DFT results

According to PET-OMAD-S (machine-learned potential), orthorhombic InAl$_2$PAs$_2$ [No. 71] has a lowest q = 0 optical phonon frequency ν$_{opt}$ (minus sign if imaginary) of 74.96 cm⁻¹.
At the r2SCAN+rVV10 shifted to the HSE06 gap level, orthorhombic CdGa$_2$Cl$_4$ [No. 55] shows a threshold energy for direct absorption of 1 per micrometer of 3.43 eV, a theoretical absorption threshold measured from the band-gap energy of 0.03 eV, a threshold energy for direct absorption of 10 per micrometer of 4.19 eV, a direct contribution to the absorption coefficient at 589 nm of 0.00 per μm and a maximum theoretical PV efficiency for a 0.5-micrometer-thick absorber (direct absorption only) of 1.5 %.
At the r2SCAN+rVV10 level, rhombohedral La$_4$Y$_3$ScTe$_8$ [No. 166] shows an average atomic basin volume of lanthanum from Bader analysis of 25.0 Å^3, an average atomic basin volume of yttrium from Bader analysis of 17.1 Å^3, an average atomic basin volume of scandium from Bader analysis of 13.3 Å^3 and an average atomic basin volume of tellurium from Bader analysis of 41.0 Å^3.
At the HSE06 level, a tetragonal GdPtSi(110) slab [No. 109] (5.8 Å slab) (remark: doubtful: it includes the strain energy of another functional's geometry) shows a surface formation energy of 1.40 J m⁻².